First-principles data

* orthorhombic PtCu3 [Pmm2]: AM05 (remark: doubtful) mean magnitude of the group velocity on the Fermi surface 6.516 10⁵ m/s
* Sc2AuIn [P4/mmm], at 2 GPa: DFT-LDA (remark: doubtful) mean magnitude of the group velocity on the Fermi surface 3.245 10⁵ m/s
* tetragonal Au3Al [P4/mmm]: optPBE-vdW (remark: doubtful) mean magnitude of the group velocity on the Fermi surface 10.48 10⁵ m/s
* tetragonal WCoNi2 [I4/mmm]: HSE03 mean magnitude of the group velocity on the Fermi surface 4.054 10⁵ m/s